Simulation summary

Compound, Space group, Functional, Result
La2NiAuC, P4/mmm, DFT (r2SCAN), energy above hull 38 meV/atom; cohesive energy 5.22 eV/atom; states at Fermi level 0.78 per eV per atom; unenhanced Sommerfeld coefficient 9.20 mJ/(mol K²); density 8.56 g/cm³; formation energy with spin-orbit coupling -0.517 eV/atom
Zr2TiAgC, P4/mmm, DFT (r2SCAN), energy above hull 97 meV/atom; cohesive energy 5.72 eV/atom; states at Fermi level 0.53 per eV per atom; unenhanced Sommerfeld coefficient 6.20 mJ/(mol K²); density 6.72 g/cm³
Sr4AuBi2Sb2, C2/m, r2SCAN+rVV10, energy above hull 114 meV/atom; cohesive energy 3.41 eV/atom; states at Fermi level 0.09 per eV per atom; unenhanced Sommerfeld coefficient 1.80 mJ/(mol K²); density 6.41 g/cm³; formation energy with spin-orbit coupling -0.930 eV/atom
TiNbTe4, C2/m, r2SCAN+rVV10, energy above hull 27 meV/atom; cohesive energy 4.28 eV/atom; states at Fermi level 0.57 per eV per atom; unenhanced Sommerfeld coefficient 8.10 mJ/(mol K²); density 6.61 g/cm³; formation energy with spin-orbit coupling -0.657 eV/atom
ordered LaGe0.5Si1.5, Fmmm, DFT (r2SCAN), energy above hull 51 meV/atom; cohesive energy 4.96 eV/atom; states at Fermi level 0.66 per eV per atom; unenhanced Sommerfeld coefficient 4.65 mJ/(mol K²); density 5.39 g/cm³
ZrPt12Sn3, P4/mmm, DFT (r2SCAN), energy above hull 0.0 meV/atom; cohesive energy 5.81 eV/atom; states at Fermi level 0.26 per eV per atom; unenhanced Sommerfeld coefficient 9.8 mJ/(mol K²); density 17.75 g/cm³; formation energy with spin-orbit coupling -0.539 eV/atom
Ca2Rh4ZnSn3, P-4m2, DFT (r2SCAN), energy above hull 35 meV/atom; cohesive energy 4.35 eV/atom; states at Fermi level 0.43 per eV per atom; unenhanced Sommerfeld coefficient 10.2 mJ/(mol K²); density 7.40 g/cm³; formation energy with spin-orbit coupling -0.627 eV/atom
Mg8IrPt2, C2/m, DFT (r2SCAN), energy above hull 29 meV/atom; cohesive energy 3.45 eV/atom; states at Fermi level 0.34 per eV per atom; unenhanced Sommerfeld coefficient 8.9 mJ/(mol K²); density 6.50 g/cm³; formation energy with spin-orbit coupling -0.504 eV/atom